Computed values

Na2Li2ZnTeO6 in Fddd / HSE06 hybrid DFT / cell volume V (Z = 8) 1007 Å³ / volume per atom 10.49 Å³
Cs4Au2AsP in Amm2 / DFT (PBEsol) / cell volume V 550.8 Å³ / number of formula units Z 2 / volume per atom 34.43 Å³
Cd2STe in P4/mmm / PET-MAD-S 1.6 (machine-learned potential) / cell volume V 97.42 Å³ / number of atoms in the cell 4 / volume per atom 24.35 Å³
Hf2 Rh1 Ti1 in P4/mmm / DFT (PBEsol) / cell volume V 71.28 Å³ / number of formula units Z 1 / volume per atom 17.82 Å³
In7 Np1 Pt2 in I4/mmm / r2SCAN meta-GGA / cell volume V 462.8 Å³ / number of formula units Z 2 / volume per atom 23.14 Å³
Mn1 Mo1 in Cmmm / DFT-LDA / cell volume V (Z = 2) 51.25 Å³
F1 H4 K5 in R$\bar{3}$m / r2SCAN meta-GGA / cell volume V (hexagonal axes) 647.4 Å³ / number of formula units Z 3 / volume per atom 21.58 Å³
Ag2CdSiTeS3 in Cm / r2SCAN+rVV10 / cell volume V (Z = 2) 379.8 Å³
Sb1 Sc5 Te4 in R$\bar{3}$m / r2SCAN+rVV10 / cell volume V (hexagonal axes, Z = 3) 761.7 Å³
Ag2 Al1 Pd1 Sc4 in R$\bar{3}$m / r2SCAN meta-GGA / cell volume V (hexagonal axes) 463.4 Å³ / number of formula units Z 3 / volume per atom 19.31 Å³
Mg2 O7 P2 in P2$_{1}$/c / DFT (PBEsol) / cell volume V 232.8 Å³ / number of formula units Z 2
Ca1 O2 P2 Sc2 Sr1 in Pm / DFT-LDA / cell volume V 171.1 Å³ / number of formula units Z 1
Cr1 N4 Ru1 V2 in P3m1 / DFT (PBEsol) / cell volume V 68.12 Å³ / number of atoms in the cell 8
Ir2 P2 Sr1 in I4/mmm / r2SCAN meta-GGA / cell volume V 186.9 Å³ / number of formula units Z 2
ordered PbZr$_{0.5}$Ti$_{0.5}$O$_{3}$ in P4/mbm / SevenNet-0+D3(BJ) (machine-learned potential) / cell volume V (20 atoms) 265.5 Å³
Ac2 B4 Ir5 in Fmmm / DFT (PBE) / cell volume V (Z = 4) 667.5 Å³ / volume per atom 15.17 Å³
InAuSb2 in P3m1 / DFT (PBEsol) / cell volume V 124.2 Å³ / number of formula units Z 1 / volume per atom 31.06 Å³
Ta2 Ti1 in P$\bar{3}$m1 / r2SCAN+rVV10 / cell volume V (3 atoms) 52.77 Å³ / volume per atom 17.59 Å³
Au5GeBi2 in Cm / r2SCAN meta-GGA / cell volume V 341.3 Å³ / number of atoms in the cell 16
Ir3Ge2 in P-3m1 / r2SCAN meta-GGA / cell volume V 76.60 Å³ / number of atoms in the cell 5
K5BiWO4 in R-3m / r2SCAN meta-GGA / cell volume V (hexagonal axes) 1740 Å³ / number of atoms in the cell 66
Cd1 Rb2 Sb2 Sr1 in P$\bar{4}$m2 / PET-OMAD-S (machine-learned potential) / cell volume V 224.9 Å³ / number of atoms in the cell 6
Cl1 Cs1 in P6$_{3}$/mmc / mBEEF / cell volume V 176.6 Å³ / number of formula units Z 2
Cd2HgZnSe4 in Amm2 / Stillinger-Weber (force field) / cell volume V (16 atoms) 423.9 Å³ / volume per atom 26.49 Å³
Ag1 Au2 Bi2 Ni3 in Amm2 / DFT (PBEsol) / cell volume V 274.2 Å³ / number of atoms in the cell 16
H6 Li4 Os1 in R$\bar{3}$c / r2SCAN meta-GGA / cell volume V (hexagonal axes) 587.4 Å³ / number of formula units Z 6 / volume per atom 8.900 Å³
Pt1 Ru3 in Imm2 / DFT (PBEsol) / cell volume V (8 atoms) 109.8 Å³ / volume per atom 13.72 Å³
Pt1 Sb4 Zr2 in P2$_{1}$/m / r2SCAN+rVV10 / cell volume V 635.6 Å³ / number of atoms in the cell 28
NiPdZn10 in Imm2 / SevenNet-l3i5 (machine-learned potential) / cell volume V (Z = 2) 341.5 Å³ / volume per atom 14.23 Å³
CeRh3 in Pm-3m / r2SCAN meta-GGA / cell volume V (Z = 1) 65.52 Å³ / volume per atom 16.38 Å³
cubic CsSnI$_{3}$ / DFT-LDA / cell volume V 218.3 Å³ / number of formula units Z 1
B2 Ge1 Na2 O6 in R$\bar{3}$m / r2SCAN meta-GGA / cell volume V (hexagonal axes) 329.0 Å³ / number of atoms in the cell 33